Calculated properties

Q: What does r2SCAN+SOC give for mobile electrons in cubic CdO2 [#205]?
A: The Seebeck coefficient at 600 K (doping 1e+18 per cm³) is -767 μV/K, the Seebeck coefficient at 600 K (doping 1e+19 per cm³) is -569 μV/K, the Seebeck coefficient at 600 K (doping 1e+20 per cm³) is -370 μV/K and the Seebeck coefficient at 600 K (doping 1e+21 per cm³) is -166 μV/K.

Q: What does r2SCAN give for V4CSe5 [#12]?
A: The field gradient Vzz (C) is -1.74 ×10²¹ V/m² and the field gradient's asymmetry (C) is 0.21.